Computed values

[r²SCAN+rVV10] BaSn2S4 (Pnma): electron DOS effective mass = 1.9 mₑ, conduction band effective density of states N_c at 300 K = 6.7e+19 cm⁻³, splitting between the lowest and second-lowest conduction bands = 0.00 eV, m_h* = 1.9 mₑ, density-of-states mass m_d* for holes = 1.8 mₑ, VB effective density of states at 300 K = 5.8e+19 cm⁻³